Calculated properties

With HSE06, we obtain for TaRh2B4 in Immm a cell volume V of 131.0 Å³ and a number of atoms in the cell of 14. With r²SCAN+rVV10, we obtain for cesium europium sulfide (CsEuS2) in R-3m a cell volume V (hexagonal axes) of 364.0 Å³, a number of formula units Z of 3 and a volume per atom of 30.33 Å³. With PBEsol, we obtain for Li3PTe4 in Pmn21 a cell volume V of 455.3 Å³ and a number of atoms in the cell of 16. Calculations on indium tin sulfide (In2SnS5) in P1 with PET-MAD-S 1.6 (machine-learned potential) yield a cell volume V of 237.3 Å³ and a number of formula units Z of 1. With r²SCAN+rVV10, we obtain for KSbSe2 in C2/c a cell volume V (16 atoms) of 514.2 Å³. With MACE-MPA-0 (machine-learned potential), we obtain for perovskite O3RuY a cell volume V of 234.6 Å³ and a number of formula units Z of 4. Calculations on the Ca-Ce-Ga compound CaCeGa4 in P6/mmm with r2SCAN yield a cell volume V (Z = 1) of 137.5 Å³ and a volume per atom of 22.91 Å³. Calculations on As2MnO6 in C2/c with r²SCAN+U yield a cell volume V (Z = 4) of 489.2 Å³. Calculations on yttrium copper germanide (Y3CuGe3) in Imm2 with r2SCAN yield a cell volume V (Z = 2) of 301.4 Å³ and a volume per atom of 21.53 Å³. With PET-MAD-S 1.6 (machine-learned potential), we obtain for hafnium zirconium silicide (HfZr3Si8) in Pm a cell volume V (12 atoms) of 198.9 Å³. Calculations on strontium titanium osmium sulfide (Sr2TiOsS6) in I4/m with PW91 yield a cell volume V (20 atoms) of 419.0 Å³. With r2SCAN, we obtain for gallium carbide (Ga3C) in C2 a cell volume V of 2403 Å³ and a number of atoms in the cell of 144. With r²SCAN+U, we obtain for InNi2O6Sb in R3 a cell volume V (hexagonal axes) of 333.0 Å³ and a number of formula units Z of 3. With PBEsol, we obtain for scandium calcium bismuth oxide (ScCa2BiO6) in R3 a cell volume V (hexagonal axes, Z = 3) of 394.0 Å³. With r²SCAN+U, we obtain for scandium neptunium plutonium oxide (Sc2NpPuO8) in Cmmm a cell volume V (24 atoms) of 320.4 Å³. Calculations on K3Na6AsP2 in Immm with PET-OMat-S (machine-learned potential) yield a cell volume V of 590.8 Å³, a number of formula units Z of 2 and a volume per atom of 24.62 Å³. Calculations on Gd2FeB6 in Pmma with PBE yield a cell volume V of 190.1 Å³, a number of atoms in the cell of 18 and a volume per atom of 10.56 Å³. Calculations on B3NP2 in Imm2 with PBE+D3(BJ) yield a cell volume V (12 atoms) of 114.8 Å³ and a volume per atom of 9.569 Å³. Calculations on InAsO4 in Cmcm with PET-OMAD-S (machine-learned potential) yield a cell volume V of 320.4 Å³, a number of formula units Z of 4 and a volume per atom of 13.35 Å³. Calculations on the Fe-Co-Cu compound Fe2CoCu in Pmmm with SevenNet-0 (machine-learned potential) (remark: doubtful: it relaxed to a cell whose proportions differ from the given one's by over 8%) yield a cell volume V (4 atoms) of 47.03 Å³. With PBEsol, we obtain for Cd2SeTe in P-4m2 a cell volume V of 124.6 Å³, a number of atoms in the cell of 4 and a volume per atom of 31.15 Å³. Calculations on SrRh4As3 in P4/mmm with r2SCAN yield a cell volume V (Z = 1) of 145.1 Å³ and a volume per atom of 18.14 Å³. With PBEsol, we obtain for Li2CaGeO4 in I-42m a cell volume V of 172.2 Å³ and a number of atoms in the cell of 16. Calculations on Al3As4B2Sb in R3m with r2SCAN yield a cell volume V (hexagonal axes) of 611.0 Å³, a number of formula units Z of 3 and a volume per atom of 20.37 Å³.